First-principles data

We ran r2SCAN+rVV10 on Nb2Te3 (C2/m) and found that its 1D u_rms(Nb) at 298 K is 0.089 angstrom and its 1D u_rms(Te) at 298 K is 0.085 angstrom.

When the Mn_Ca defect in fluorite CaF2 (site fraction 1/8) is calculated with r2SCAN+rVV10, the total spin moment per cell is 5 μ_B and the largest atomic spin magnetic moment is 4.575 μ_B.

When Hf2TiN2 (No. 12) is calculated with r²SCAN, the density of electronic states at εF is 0.37 per eV per atom.

When NbCoIrAl (No. 216) is calculated with r²SCAN, the reflectance trough wavelength is 560 nm and the reflectance at the dip is 48 %.

When SrAl2Se2S2 (No. 66) (absolute temperature 300 K) is calculated with r2SCAN+rVV10, the median vg (heat carriers, highest-κ direction) is 1.8 km s⁻¹ and the median τ of heat-carrying phonons along the κ_max direction is 8.4 ps.

When NbTcO4 (I41md) is calculated with r2SCAN shifted to the HSE06 gap, the calculated absorption edge offset above Eg is 0.16 eV, the optical absorption edge at 10 μm⁻¹ (direct transitions only) is 2.23 eV, the α_direct at λ = 589 nm is 3.7 per μm and the ideal solar cell efficiency for a 0.5 μm thick absorber with direct absorption only is 19.4 %.

When CuInZrSe3 (No. 11) is calculated with PBEsol, the V/N is 23.1 A^3/atom.

We ran r²SCAN on La3Cu2Ge4 (No. 12) and found that its elastic constant C11 is 146 GPa, its elastic constant C12 is 51.0 GPa, its elastic constant C13 is 42.3 GPa, its elastic constant C22 is 161 GPa, its elastic constant C23 is 53.5 GPa and its elastic constant C33 is 158 GPa.

We ran r²SCAN on CaY4Ge4Te (Pmmn) and found that its bulk modulus K is 68 GPa.

We ran HSE06 on Na8TiP4 (Fd-3m) and found that its calculated band-gap energy is 2.08 eV.

We ran PBEsol+DMFT at 600 K with U = 4.5 eV and a fixed double counting, paramagnetic on ZrTiNi2H6 (Amm2) (u: 4.5, double counting: fixed, kelvin: 600) and found that its calculated paramagnetic-phase band gap from dynamical mean-field theory is 0.0 eV, its correlation-induced mass enhancement calculated with DMFT is 1.10, its DMFT-calculated electronic heat capacity coefficient per f.u. is 7.2 mJ/(mol K²), its largest long-lived local moment along one axis in paramagnetic DMFT is 0.10 μ_B and its largest DMFT instantaneous on-site magnetic moment (z component) is 1.62 μ_B.

We ran r²SCAN on CsAu3Ga2 (No. 62) and found that its L* is 79, its CIELAB red-green coordinate a* is -1, its CIELAB b* (+ yellow, − blue) is 3 and its C* (CIELAB color) is 3.